Formula; Symmetry; Method; Result
W₅V₃; P4/mmm; MACE-MPA-0 (machine-learned potential); "unit cell volume (8 atoms) 121.1 Å³; volume per atom 15.13 Å³"
PdSe; P63/mmc; PET-OMat-S (machine-learned potential); conventional cell volume (Z = 2) 74.96 Å³